Simulation summary

r2SCAN gives Pb2InTaO6 (C2/m) an energy above hull of 38 meV/atom, a cohesive energy of 5.37 eV/atom, a density of 9.79 g/cm³ and a formation energy with spin-orbit coupling of -2.001 eV/atom.
r2SCAN+rVV10 gives TlTaPS5 (C2/m) an energy above hull of 13 meV/atom, a cohesive energy of 4.40 eV/atom, a density of 4.93 g/cm³ and a formation energy with spin-orbit coupling of -0.679 eV/atom.
r2SCAN+rVV10 gives Se2F (P1) an energy above hull of 129 meV/atom, a cohesive energy of 2.73 eV/atom and a density of 4.81 g/cm³.
r2SCAN+U gives Sr3NiPtO6 (R-3c) an energy above hull of 0.0 meV/atom, a density of 6.84 g/cm³ and a formation energy with spin-orbit coupling of -2.228 eV/atom.